Calculated properties

[PBEsol+D3] Rb4Cl3F (Pm-3m, #221): calculated electronic band gap = 4.6 eV
[HSE06 hybrid DFT] LuHSe (P63/mmc, #194): calculated electronic band gap = 2.8 eV
[TPSS] In2AlN3 (P-3m1, #164), applied [0001]–[11-20] shear of +1.5%: calculated electronic band gap = 1.2 eV
[DD-r2SCANH with spin-orbit coupling] AuI (P42/ncm, #138): calculated electronic band gap = 2.3 eV
[WC] half-Heusler TiCoSb, biaxial ε_∥ = -1.2%, (001) plane: calculated electronic band gap = 1.1 eV
[HSE06 hybrid DFT] Bi4Se3S3 (Pmn21): calculated electronic band gap = 1.7 eV
[an optimally tuned hybrid with spin-orbit coupling] RbInS2 (I4/mcm, #140): calculated electronic band gap = 4.0 eV
[an optimally tuned hybrid with spin-orbit coupling] Ga2GeO5 (P-1): calculated electronic band gap = 5.6 eV